First-principles data

Fe1 O8 Pa1 Pb2 (#65) by r2SCAN => formation energy -1.89 eV per atom
Cr1 Mo2 N2 Nb1 (#99), under biaxial strain of +3% in the (001) plane, other dimensions fixed by PBEsol => density of states within about 0.2 eV of the Fermi level 0.458 states/eV per atom, spin polarisation near the Fermi level 9.06 %, largest spin moment on one atom 2.285 μB, magnetocrystalline anisotropy (positive for an easy axis) 0.042 meV/atom, magnetocrystalline anisotropy per volume (positive for an easy axis) 0.544 MJ/m³, orbital moment of the most magnetic element -0.046 μB
Cd4Te2SeS (I-42m), F on Se's site by DD-RSH-CAM (remark: further charges may be stable) => transition level above valence band (+1/-1) 1.67 eV, transition level below conduction band (+1/-1) 0.09 eV
Hf2GaB6 (P6/mmm) by PBEsol => bulk modulus 201 GPa
S2 Sn1 Zn1 (#156) by r2SCAN+D3(BJ) => calculated band gap 0.15 eV
K1 Ni2 O6 Sr2 (#1) by r2SCAN+U => formation energy -1.84 eV per atom
C<sub>26</sub>H<sub>24</sub>Cl<sub>2</sub>N<sub>8</sub>NiO<sub>10</sub>S<sub>2</sub> (#2) by r2SCAN+rVV10 shifted to the HSE06 gap => refractive index at long wavelengths 1.79, electronic permittivity 3.22, refractive index at 589 nm 1.85, birefringence at long wavelengths 0.458, birefringence at 589 nm 0.533, Abbe number 20
BeSnAsP (I212121), Be vacancy, in the growth that favours it most by r2SCAN with HSE06 band edges => formation energy with Fermi level at valence band top (charge +2) 1.48 eV, formation energy with Fermi level at valence band top (charge +1) 1.71 eV, formation energy with Fermi level at valence band top (charge 0) 2.18 eV, formation energy with Fermi level at valence band top (charge -2) 3.30 eV
LiGaAl2As2Se2 (P-4m2) by r2SCAN => bulk modulus 54 GPa
Mg1 P2 Zn2 (#164) by r2SCAN50 => volume 17.2 Å³ per atom
Mn4 S8 Zn1 (#166) by r2SCAN => formation energy -0.80 eV per atom
KPbBr3 (R3c) by r2SCAN+rVV10 => electron effective mass 0.89 electron masses
Si1 Ta2 Te4 (#2), start: HSE06 by GW (G₀W₀@HSE06) => calculated band gap 0.30 eV
Cl3 F1 Fe2 (#12) by r2SCAN+U+rVV10 => Neel temperature 13 K, mean field temperature 26 K, magnon bandwidth 5.6 meV, fastest magnon speed 0.53 km/s
coesite (SiO2) (C2/c), C on O's site, site 8f at 0.23 0.35 0.67 by r2SCAN with HSE06 band edges (remark: further charges may be stable) => zero phonon line (hole capture at charge -2) 5.00 eV, relaxation energy (hole capture at charge -2) 1.13 eV, mean phonon energy (hole capture at charge -2) 86 meV, classical barrier to nonradiative capture (hole capture at charge -2) 3.29 eV, emission peak if radiative (hole capture at charge -2) 3.86 eV, emission width at 300 K (hole capture at charge -2) 0.76 eV
Ga4 In1 P3 Sb2 (#160) by AM05 => volume 24.6 Å³ per atom